First-principles data

1. aluminum tetraoxycarbide (Cmc21), C-on-O antisite, Wyckoff site 4a, x = 0, y = 0.2, z = 0.84: DFT-HSE06 transition level ε(+4/+3) measured from the VBM 0.48 eV, transition level ε(+4/+3) measured down from the CBM 4.70 eV, transition level ε(+1/0) measured from the VBM 1.84 eV, donor ionization energy (+1/0) 3.35 eV, acceptor ionization energy (0/−1) 2.41 eV, transition level ε(0/−1) measured down from the CBM 2.78 eV
2. chalcopyrite zinc silicon phosphide (I-42d), O on the P site: r2SCAN with HSE06 band edges transition level ε(+1/−1) measured from the VBM 1.59 eV, transition level ε(+1/−1) measured down from the CBM 0.40 eV
3. Al1 P1 Si1 (P3m1), Ge on the P site, 1c position, (x, y, z) = (2/3, 1/3, 0.42): r2SCAN with HSE06 band edges acceptor ionization energy (0/−1) 0.56 eV, transition level ε(0/−1) measured down from the CBM 1.09 eV
4. H-type La2Si2O7 (P-1), interstitial O: DFT-HSE06 transition level ε(+2/+1) measured from the VBM 0.61 eV, transition level ε(+2/+1) measured down from the CBM 6.27 eV, transition level ε(+1/0) measured from the VBM 1.27 eV, donor ionization energy (+1/0) 5.61 eV, transition level ε(0/−2) measured from the VBM 2.56 eV, transition level ε(0/−2) measured down from the CBM 4.32 eV
5. θ-alumina (C2/m), vacant Al site complexed with Mg on the Al site: DFT-HSE06 (remark: Mg_Al–v_Al can rearrange into a lower defect) transition level ε(−1/−2) measured from the VBM 1.40 eV, transition level ε(−1/−2) measured down from the CBM 5.17 eV
6. Ag1 Cu1 Hg1 Se4 Si1 (I-4), P on the Si site: r2SCAN with HSE06 band edges transition level ε(+1/0) measured from the VBM 0.84 eV, donor ionization energy (+1/0) 0.01 eV
7. Ag1 Cu1 Ga2 O4 (P-6m2), F on the O site, 2g site at (0, 0, 0.18): r2SCAN with HSE06 band edges transition level ε(+1/0) measured from the VBM 1.58 eV, donor ionization energy (+1/0) 0.06 eV
8. Ga1 Lu5 S9 (P-1), Zr on the Lu site, atomic position 2i: 0.36, 0.16, 0.77: r2SCAN with HSE06 band edges (remark: further charges may be stable) transition level ε(+1/0) measured from the VBM 2.10 eV, donor ionization energy (+1/0) 0.66 eV
9. Cs1 Cu1 S4 (P212121), vacant Cu site: r2SCAN+rVV10 with HSE06 band edges (remark: From another starting structure this defect rearranged the whole cell, so a lower form exists, its energies are upper limits, and its levels may be wrong) transition level ε(+1/0) measured from the VBM 0.49 eV, donor ionization energy (+1/0) 2.35 eV, acceptor ionization energy (0/−1) 0.92 eV, transition level ε(0/−1) measured down from the CBM 1.93 eV
10. Ge1 K4 Se4 (P-43n), N on the Se site, 8e site (0.4, 0.4, 0.4): r2SCAN+rVV10 with HSE06 band edges transition level ε(+1/0) measured from the VBM 0.78 eV, donor ionization energy (+1/0) 2.46 eV, acceptor ionization energy (0/−1) 1.89 eV, transition level ε(0/−1) measured down from the CBM 1.34 eV
11. amorphous AlN, Ti on Al's site, mean over sites: DFT-HSE06 (remark: this method failed its lab check in oxides; a learned potential made the glass) transition level ε(+1/0) measured from the VBM 2.53 eV, donor ionization energy (+1/0) 0.98 eV
12. TaRuSb (F-43m), Sn on Sb's site: DFT-HSE06 acceptor ionization energy (0/−1) 0.01 eV, transition level ε(0/−1) measured down from the CBM 1.28 eV
13. α-germanium selenide (Pnma), Nd on the Ge site: r2SCAN+rVV10 with HSE06 band edges (remark: further charges may be stable; 4f levels left out) transition level ε(+1/0) measured from the VBM 1.35 eV, donor ionization energy (+1/0) 0.01 eV
14. CsYCdSe3 (Cmcm), N on Se's site, site 4c at 0 0.94 0.25: r2SCAN+rVV10 with HSE06 band edges (remark: further charges may be stable) acceptor ionization energy (0/−1) 0.57 eV, transition level ε(0/−1) measured down from the CBM 2.56 eV
15. B4 Mo1 Y1 (Pbam), vacant B site, 4h position, fractional coordinates 0.21, 0.81, 0.5: r2SCAN with HSE06 band edges transition level ε(+1/0) measured from the VBM 0.29 eV, donor ionization energy (+1/0) 0.24 eV
16. alpha-quartz silica, Mg on the Si site: PBE0 (remark: the host may rearrange around Mg_Si(0)) acceptor ionization energy (0/−1) 2.54 eV